First-principles data

With r2SCAN+D3(BJ)+SOC, we obtain for RbAuSe in Cmcm, #63 a unit cell volume (Z = 4) of 377.2 Å³ and a volume per atom of 31.43 Å³.